First-principles data

rhombohedral ordered AlP$_{0.5}$As$_{0.5}$ (R3m) by DFT (r2SCAN) → energy relative to the I$\bar{4}$2d ordering 5.197 meV per atom
orthorhombic ordered GaAs$_{0.5}$Sb$_{0.5}$ (Fdd2), atomic ordering with I$\bar{4}$ symmetry by TM → energy relative to the I$\bar{4}$2d ordering 0.000 meV per atom